Calculated properties

Formula  Space group  System  Method  Remark  Single-atom nickel binding energy in the host [eV]
Ba1 Co1 La8 O26 Si6  P3  nickel interstitial (Niᵢ)  DFT-r2SCAN  may include the filling of a band  -2.20